DFT results

According to DFT-r2SCAN, Li3Ti5Co3Ni2Ge5 in I-4m2 has a cell volume of 469.1 Å³ and a number of formula units Z of 2.

According to MACE-MPA-0 (machine-learned potential), SrIn6Zn4 in P-6m2 has a cell volume of 262.1 Å³ and a number of atoms in the cell of 11.

At the DFT (LDA) level, InB₂As₂Sb in Imm2, #44 shows a cell volume (Z = 2) of 220.6 Å³.

According to DFT-r2SCAN, AuInHfO5 in P4212 has a cell volume of 366.1 Å³, a number of atoms in the cell of 32 and a volume per atom of 11.44 Å³.

According to DFT-r2SCAN, pseudobrookite-type Ga₂TiO₅ has a cell volume of 354.8 Å³ and a number of atoms in the cell of 32.

At the r²SCAN+SOC level, UReB3 in P63/mmc shows a cell volume (Z = 2) of 113.3 Å³ and a volume per atom of 11.33 Å³.

According to DFT-HSE06, LiTe₂S in Cm, #8 has a cell volume of 209.3 Å³, a number of formula units Z of 2 and a volume per atom of 26.16 Å³.

According to r²SCAN+rVV10, U₂PS in R3̄m, #166 has a cell volume (hexagonal axes) of 265.2 Å³ and a number of atoms in the cell of 12.